Calculated properties

## intermetallic YSc2Pd3 (P4/mmm)
r2SCAN results
unit cell volume: 114.3 Å³
number of atoms in the cell: 6
volume per atom: 19.05 Å³

## B19 MoRh (Pmma)
r2SCAN+D3(BJ)-ATM results
unit-cell volume: 57.52 Å³
number of atoms in the cell: 4
volume per atom: 14.38 Å³

## GeSi3O8 (Pmmm)
PBE results
unit cell volume: 101.1 Å³
number of formula units Z: 1

## intermetallic PtIn (C2/m)
r2SCAN results
volume of the conventional unit cell (20 atoms): 377.2 Å³
volume per atom: 18.86 Å³

## europium silicide (Eu2Si) (Pnma)
r2SCAN results
volume of the conventional unit cell: 347.3 Å³
number of formula units Z: 4

## titanium molybdenum silicide (Ti4MoSi4) (P41212)
r2SCAN results
conventional cell volume (36 atoms): 533.9 Å³

## TlSiTe2 (Pbam)
r2SCAN results
volume of the conventional unit cell: 557.1 Å³
number of atoms in the cell: 16

## potassium nickel sulfide (KNi2S2) (I4/mmm)
r2SCAN results
unit cell volume (Z = 2): 178.4 Å³

## intermetallic TaPd7 (Fm-3m)
GFN1-xTB (tight binding) results
cell volume (32 atoms): 486.0 Å³

## ZnAlSbSe (R3m)
HSE06 results
volume of the conventional unit cell (hexagonal axes): 317.3 Å³
number of atoms in the cell: 12
volume per atom: 26.44 Å³

## B4AlN2As3 (R3m)
r2SCAN results
volume of the unit cell (hexagonal axes): 350.0 Å³
number of atoms in the cell: 30

## Cs2GeBr3Cl2I (Cm)
PET-OMat-S (machine-learned potential) results
volume of the unit cell: 690.3 Å³
number of formula units Z: 2

## zinc-blende AlP (F-43m)
r2SCAN results
conventional cell volume: 163.9 Å³
number of formula units Z: 4

## MgTiF6 (R-3)
r2SCAN results
unit cell volume (hexagonal axes, Z = 3): 317.5 Å³

## intermetallic CaZrIr2 (P4/mmm)
optB88-vdW results
unit cell volume: 76.44 Å³
number of formula units Z: 1
volume per atom: 19.11 Å³

## NiCo3 (P4/mmm)
MEAM (force field) results
cell volume V (8 atoms): 88.38 Å³

## intermetallic Nb4Ag3AuIn4 (Imm2)
PET-OMat-S (machine-learned potential) results
conventional cell volume: 462.5 Å³
number of atoms in the cell: 24

## AsF5 (I4/m)
rev-vdW-DF2 results
remark: doubtful
cell volume V: 160.9 Å³
number of formula units Z: 2
volume per atom: 13.41 Å³

## TiTaCN (R3m)
LDA results
unit-cell volume (hexagonal axes, 12 atoms): 120.7 Å³

## Cu4S3Se (P-4m2)
MACE-MPA-0 (machine-learned potential) results
unit cell volume: 149.9 Å³
number of formula units Z: 1

## gallium phosphide (GaP) (P42/mnm)
SevenNet-l3i5+D3(BJ) (machine-learned potential) results
unit-cell volume: 171.0 Å³
number of atoms in the cell: 8

## cesium cobalt ruthenium arsenide (CsCoRuAs2) (I-4m2)
r2SCAN results
unit cell volume (10 atoms): 231.4 Å³

## γ-In2Se3 (P61)
HSE06 results
unit cell volume (Z = 6): 907.2 Å³

## intermetallic VPt (P4/mmm)
LDA results
conventional cell volume: 26.91 Å³
number of formula units Z: 1